Calculated properties

When BaRhIrP2 [I-4m2] is calculated with DFT (PBEsol), the phonon contribution to the resistivity at room temperature along the best-conducting axis is 31.61 μΩ·cm, the electrical resistivity anisotropy ratio (max/min) is 1.08, the ρph(77 K) from Ziman's resistivity formula is 5.08 μΩ·cm, the temperature coefficient of the phonon-limited resistivity at room temperature is 0.37 % per K, the Drude relaxation time at room temperature is 8.2 fs and the unscreened plasma energy ħω_p calculated with the PBEsol functional is 4.29 eV.
We ran DFT (PBEsol) on ThInTe [P4/nmm] and found that its phonon contribution to the resistivity at room temperature along the best-conducting axis is 18.64 μΩ·cm, its electrical resistivity anisotropy ratio (max/min) is 1.29, its ρph(77 K) from Ziman's resistivity formula is 4.17 μΩ·cm, its temperature coefficient of the phonon-limited resistivity at room temperature is 0.34 % per K, its Drude relaxation time at room temperature is 12.3 fs and its unscreened plasma energy ħω_p calculated with the PBEsol functional is 4.44 eV.
When Ti2SiAsTe2 [P-4m2] is calculated with DFT (r2SCAN), the phonon contribution to the resistivity at room temperature along the best-conducting axis is 12.97 μΩ·cm.
When BaPtSb [P-6m2] is calculated with DFT (PBEsol), the phonon contribution to the resistivity at room temperature along the best-conducting axis is 38.20 μΩ·cm, the electrical resistivity anisotropy ratio (max/min) is 10.10, the ρph(77 K) from Ziman's resistivity formula is 12.54 μΩ·cm, the temperature coefficient of the phonon-limited resistivity at room temperature is 0.34 % per K, the Drude relaxation time at room temperature is 5.1 fs and the unscreened plasma energy ħω_p calculated with the PBEsol functional is 4.21 eV.
We ran DFT (PBEsol) on Ru2LaGeSi [I4mm] and found that its phonon contribution to the resistivity at room temperature along the best-conducting axis is 9.37 μΩ·cm, its electrical resistivity anisotropy ratio (max/min) is 2.82, its ρph(77 K) from Ziman's resistivity formula is 2.59 μΩ·cm, its temperature coefficient of the phonon-limited resistivity at room temperature is 0.37 % per K, its Drude relaxation time at room temperature is 16.9 fs and its unscreened plasma energy ħω_p calculated with the PBEsol functional is 4.20 eV.
We ran DFT (PBEsol) on RuTiB [P-62m] and found that its phonon contribution to the resistivity at room temperature along the best-conducting axis is 42.45 μΩ·cm, its electrical resistivity anisotropy ratio (max/min) is 2.01, its ρph(77 K) from Ziman's resistivity formula is 3.04 μΩ·cm, its temperature coefficient of the phonon-limited resistivity at room temperature is 0.46 % per K, its Drude relaxation time at room temperature is 12.0 fs and its unscreened plasma energy ħω_p calculated with the PBEsol functional is 2.53 eV.
When LiPdH [P4/mmm] is calculated with DFT (r2SCAN), the phonon contribution to the resistivity at room temperature along the best-conducting axis is 2.75 μΩ·cm, the electrical resistivity anisotropy ratio (max/min) is 1.71, the phonon-limited resistivity at 77 K from the Ziman formula (r2SCAN) is 0.36 μΩ·cm, the phonon-limited (1/ρ)(dρ/dT) at room temperature from r2SCAN is 0.537 % per K, the τ_Drude (300 K, r2SCAN) is 28.1 fs and the r2SCAN plasma frequency is 6.76 eV.
When Y2PPo [R-3m] is calculated with DFT (PBEsol), the phonon contribution to the resistivity at room temperature along the best-conducting axis is 20.31 μΩ·cm, the electrical resistivity anisotropy ratio (max/min) is 4.14, the ρph(77 K) from Ziman's resistivity formula is 4.28 μΩ·cm, the temperature coefficient of the phonon-limited resistivity at room temperature is 0.365 % per K, the Drude relaxation time at room temperature is 13.6 fs and the unscreened plasma energy ħω_p calculated with the PBEsol functional is 3.64 eV.
When Be2Fe2MnLu [Cmmm] is calculated with DFT (PBEsol), the phonon contribution to the resistivity at room temperature along the best-conducting axis is 22.93 μΩ·cm, the mean current spin polarization ⟨P⟩ (e-ph scattering only) is 24 %, the magnitude of the mean phonon-limited current spin polarization is 24 % and the largest phonon-limited transport spin polarisation along any direction is 75 %.
We ran DFT (r2SCAN) on Pd2Li4HF [P-6m2] and found that its phonon contribution to the resistivity at room temperature along the best-conducting axis is 3.54 μΩ·cm, its electrical resistivity anisotropy ratio (max/min) is 60.94, its phonon-limited resistivity at 77 K from the Ziman formula (r2SCAN) is 0.80 μΩ·cm, its phonon-limited (1/ρ)(dρ/dT) at room temperature from r2SCAN is 0.38 % per K, its τ_Drude (300 K, r2SCAN) is 38.2 fs and its r2SCAN plasma frequency is 4.93 eV.
When Cu2MgLa [P6_3/mmc] is calculated with DFT (r2SCAN), the phonon contribution to the resistivity at room temperature along the best-conducting axis is 28.72 μΩ·cm, the electrical resistivity anisotropy ratio (max/min) is 2.36, the phonon-limited resistivity at 77 K from the Ziman formula (r2SCAN) is 7.11 μΩ·cm, the phonon-limited (1/ρ)(dρ/dT) at room temperature from r2SCAN is 0.35 % per K, the τ_Drude (300 K, r2SCAN) is 7.2 fs and the r2SCAN plasma frequency is 4.36 eV.
We ran DFT (r2SCAN) on Ga2Zn2La [I4/mmm] and found that its phonon contribution to the resistivity at room temperature along the best-conducting axis is 13.12 μΩ·cm, its electrical resistivity anisotropy ratio (max/min) is 1.17, its phonon-limited resistivity at 77 K from the Ziman formula (r2SCAN) is 2.52 μΩ·cm, its phonon-limited (1/ρ)(dρ/dT) at room temperature from r2SCAN is 0.35 % per K, its τ_Drude (300 K, r2SCAN) is 13.3 fs and its r2SCAN plasma frequency is 5.16 eV.
We ran DFT (r2SCAN) on B27 CuY and found that its phonon contribution to the resistivity at room temperature along the best-conducting axis is 39.55 μΩ·cm, its electrical resistivity anisotropy ratio (max/min) is 1.26, its phonon-limited resistivity at 77 K from the Ziman formula (r2SCAN) is 8.43 μΩ·cm, its phonon-limited (1/ρ)(dρ/dT) at room temperature from r2SCAN is 0.35 % per K, its τ_Drude (300 K, r2SCAN) is 11.6 fs and its r2SCAN plasma frequency is 3.07 eV.
When Pd3Ti [I4/mmm] is calculated with DFT (r2SCAN), the phonon contribution to the resistivity at room temperature along the best-conducting axis is 8.43 μΩ·cm, the electrical resistivity anisotropy ratio (max/min) is 4.21, the phonon-limited resistivity at 77 K from the Ziman formula (r2SCAN) is 1.60 μΩ·cm, the phonon-limited (1/ρ)(dρ/dT) at room temperature from r2SCAN is 0.366 % per K, the τ_Drude (300 K, r2SCAN) is 38.9 fs and the r2SCAN plasma frequency is 3.34 eV.
When Pt2Si [I4/mmm] is calculated with DFT (r2SCAN), the phonon contribution to the resistivity at room temperature along the best-conducting axis is 3.52 μΩ·cm.
When SnIrTh [P-62m] is calculated with DFT (PBEsol), the phonon contribution to the resistivity at room temperature along the best-conducting axis is 22.73 μΩ·cm, the electrical resistivity anisotropy ratio (max/min) is 2.44, the ρph(77 K) from Ziman's resistivity formula is 7.97 μΩ·cm, the temperature coefficient of the phonon-limited resistivity at room temperature is 0.34 % per K, the Drude relaxation time at room temperature is 24.3 fs and the unscreened plasma energy ħω_p calculated with the PBEsol functional is 2.32 eV.
We ran DFT (PBEsol) on B2 IrAl [Pm-3m] and found that its phonon contribution to the resistivity at room temperature along the best-conducting axis is 3.39 μΩ·cm, its electrical resistivity anisotropy ratio (max/min) is 1.00 and its square-wire resistivity ρ (w = 8 nm, T = 300 K) is 38.0 μΩ·cm.
When RhSi [Pnma] is calculated with DFT (PBEsol), the phonon contribution to the resistivity at room temperature along the best-conducting axis is 29.12 μΩ·cm, the electrical resistivity anisotropy ratio (max/min) is 9.02, the ρph(77 K) from Ziman's resistivity formula is 9.69 μΩ·cm, the temperature coefficient of the phonon-limited resistivity at room temperature is 0.37 % per K, the Drude relaxation time at room temperature is 15.4 fs and the unscreened plasma energy ħω_p calculated with the PBEsol functional is 2.36 eV. Experimentally, RhSi (phase not stated) has a plasma energy of 1.4 eV (single crystal, unscreened, approximate, optical reflectivity).
We ran DFT (r2SCAN) on Hf2GeTe2 [R-3m] and found that its phonon contribution to the resistivity at room temperature along the best-conducting axis is 17.71 μΩ·cm, its electrical resistivity anisotropy ratio (max/min) is 3.61, its phonon-limited resistivity at 77 K from the Ziman formula (r2SCAN) is 3.98 μΩ·cm, its phonon-limited (1/ρ)(dρ/dT) at room temperature from r2SCAN is 0.36 % per K, its τ_Drude (300 K, r2SCAN) is 16.3 fs and its r2SCAN plasma frequency is 3.59 eV.
We ran DFT (r2SCAN) on Hg2Ba [P6/mmm] and found that its phonon contribution to the resistivity at room temperature along the best-conducting axis is 47.91 μΩ·cm, its electrical resistivity anisotropy ratio (max/min) is 1.00, its phonon-limited resistivity at 77 K from the Ziman formula (r2SCAN) is 11.48 μΩ·cm, its phonon-limited (1/ρ)(dρ/dT) at room temperature from r2SCAN is 0.34 % per K, its τ_Drude (300 K, r2SCAN) is 5.9 fs and its r2SCAN plasma frequency is 4.15 eV.
We ran DFT (r2SCAN) on ZrSiS [P4/nmm] and found that its phonon contribution to the resistivity at room temperature along the best-conducting axis is 13.76 μΩ·cm.
When Cu4KRbSi2 [R-3m] is calculated with DFT (PBEsol), the phonon contribution to the resistivity at room temperature along the best-conducting axis is 12.17 μΩ·cm, the electrical resistivity anisotropy ratio (max/min) is 78.20, the ρph(77 K) from Ziman's resistivity formula is 3.49 μΩ·cm, the temperature coefficient of the phonon-limited resistivity at room temperature is 0.35 % per K, the Drude relaxation time at room temperature is 10.2 fs and the unscreened plasma energy ħω_p calculated with the PBEsol functional is 5.14 eV.
When BaCu2Ga [R-3m] is calculated with DFT (PBEsol), the phonon contribution to the resistivity at room temperature along the best-conducting axis is 17.06 μΩ·cm, the electrical resistivity anisotropy ratio (max/min) is 6.09, the ρph(77 K) from Ziman's resistivity formula is 5.11 μΩ·cm, the temperature coefficient of the phonon-limited resistivity at room temperature is 0.34 % per K, the Drude relaxation time at room temperature is 8.0 fs and the unscreened plasma energy ħω_p calculated with the PBEsol functional is 5.10 eV.
When TaS [P-6m2] is calculated with DFT (PBEsol), the phonon contribution to the resistivity at room temperature along the best-conducting axis is 14.50 μΩ·cm, the electrical resistivity anisotropy ratio (max/min) is 1.68 and the square-wire resistivity ρ (w = 8 nm, T = 300 K) is 19.6 μΩ·cm.